DFT results

compound, symmetry, case, functional, remark, result
Ca2FeAl2Si4BO16, P-1, -, r2SCAN+U, -, stiffness matrix element C45 4.0 GPa; stiffness matrix element C46 9.2 GPa; stiffness matrix element C56 6.0 GPa
F7KSc2, #65, -, mBEEF, -, cell volume per atom 14 Å3/atom
CeNi9Si4, #140, -, r2SCAN, -, spectral width of the hyperbolic regime 0.00 eV; interband ε_2 averaged over 800–2500 nm 46
Cu4Ge4Hf2Sc, #71, -, r2SCAN, -, interband ε_2 averaged over 800–2500 nm 24
I41/amd Mo2N(001) on Pm-3n Mo3Si(100), -, -, r2SCAN+rVV10, -, interface separation energy 4.16 J m-2; shortest interatomic distance across the interface 2.04 Å; work function difference (Mo2N minus Mo3Si) -0.41 eV
BaCaMg2, #123, -, r2SCAN, -, avg. Bader charge (Ba) 0.89 e; avg. Bader charge (Ca) 1.19 e; avg. Bader charge (Mg) -1.04 e
largely disordered PtY on amorphous Al2O3 with 2 O/nm² between them, -, -, r2SCAN with HSE06 band edges, a learned potential made the glass; doubtful, barrier height Φ_Bp 5.001 eV
Li3Ce2ThSe6, C2/m, -, r2SCAN, -, NN Li–Se separation 2.84 Å; NN Th–Se separation 2.93 Å; NN Ce–Se separation 2.99 Å
Ce2K3S6Sr, #12, -, HSE06, -, calculated minimum direct band gap 0.33 eV
Ni(111) on top of Mg-terminated KMgF3(001), -, -, r2SCAN+rVV10, this method failed a lab check: a work of adhesion's change between two substrates, work of interfacial separation per unit area 0.57 J m-2; adhesion energy W_ad (capped at twice the metal's surface energy) 0.57 J m-2; contact angle (CA) 140 °
CHf3N4Zr2 (110), #107, 4.5 Å thick, PBEsol, -, WF 2.9 eV
"CdSnAs2(100) (I-42d)/BaSnO3(110) (Pm-3m), fit 3", -, -, r2SCAN+rVV10, -, interface separation energy 0.827 J m-2; shortest interatomic distance across the interface 1.83 Å; interface dipole barrier 0.396 eV